Computed values

| formula | symmetry | functional | result |
|---|---|---|---|
| O7 P2 Zn2 | C2/c | r2SCAN+D3(BJ) | ε∞ (isotropic average) 2.950; directionally averaged long-wavelength refractive index 1.718 |
| Pd1 Rh2 V1 | P4/mmm | r²SCAN | minimum rhodium–palladium bond distance d_min 2.67 angstrom; minimum vanadium–rhodium bond distance d_min 2.67 angstrom |